DFT results

We ran vdW-DF-C09 on C34H42N6NiS4 in P-1 (at 3 GPa) (remark: doubtful: the cell isn't fully relaxed) and found that its theoretical band gap is 0.43 eV.
We ran HSE06 hybrid DFT on monoclinic USr2Tl3S6 in #12 and found that its theoretical band gap is 2.30 eV.
When Tl<sub>2</sub>AgNpBr<sub>8</sub> in P2/m is calculated with HSE06 hybrid DFT, the theoretical band gap is 0.00 eV.
When Hg2Zn5S7 in I-4m2 (-1% biaxial strain in the (001) plane) is calculated with r2SCAN meta-GGA, the theoretical band gap is 1.12 eV.
We ran PBEsol+DMFT on Sc<sub>3</sub>Pd<sub>2</sub>Ga<sub>3</sub>Si in P-62m (on the lattice of Sc3Pd2Al3Si) and found that its theoretical band gap is 0.00 eV.
We ran HSE06 hybrid DFT on Rb<sub>2</sub>LiNbS<sub>4</sub> in P-1 and found that its theoretical band gap is 3.25 eV.
When Ba<sub>3</sub>PuSb<sub>2</sub>O<sub>9</sub> in P-3m1 is calculated with HSE06 hybrid DFT, the theoretical band gap is 0.00 eV.
When K2Ca2BiAs in P4mm (+0.75% biaxial strain in the (001) plane) is calculated with DD-r2SCANH, the theoretical band gap is 2.20 eV.
We ran HSE06+D3 on CS<sub>2</sub> in Pa-3 and found that its theoretical band gap is 4.43 eV.
When Ni<sub>4</sub>CuIn in F-43m is calculated with LDA (VWN), the theoretical band gap is 0.00 eV.
We ran r2SCAN+rVV10 on bcc Fe and found that its theoretical band gap is 0.00 eV. Measurements on it find a band gap of 0 eV (a metal, no gap).
When C<sub>14</sub>H<sub>13</sub>NO<sub>7</sub> in P2<sub>1</sub> is calculated with HSE06 hybrid DFT, the theoretical band gap is 3.38 eV.